Simulation summary

Ba2IrAuGe (P4/nmm) by r²SCAN => average interband contribution to Im(ε) in the 800–2500 nm range 25
Ni2S (Cmc21) by r²SCAN => average interband contribution to Im(ε) in the 800–2500 nm range 28
V2CrZn (P4/mmm) by r²SCAN => average interband contribution to Im(ε) in the 800–2500 nm range 45
LaRhAl4 (Pmma) by r²SCAN => average interband contribution to Im(ε) in the 800–2500 nm range 28
Ti3GaN (P4/mbm) by r²SCAN => average interband contribution to Im(ε) in the 800–2500 nm range 30
Sc4Ni2PtZn (R-3m) by r²SCAN => average interband contribution to Im(ε) in the 800–2500 nm range 35
NbPd12Al3 (P4/mmm) by r²SCAN => average interband contribution to Im(ε) in the 800–2500 nm range 39
Ag4SbSe5 (I4/m) by r²SCAN => average interband contribution to Im(ε) in the 800–2500 nm range 29
Y2IrCuGa4 (Amm2) by r²SCAN => average interband contribution to Im(ε) in the 800–2500 nm range 28
Pd8Zn2Se (Immm) by r²SCAN => average interband contribution to Im(ε) in the 800–2500 nm range 39
ScRhGe (P-62m) by r²SCAN => average interband contribution to Im(ε) in the 800–2500 nm range 24
Pd3PtAg3 (R-3) by r²SCAN => average interband contribution to Im(ε) in the 800–2500 nm range 46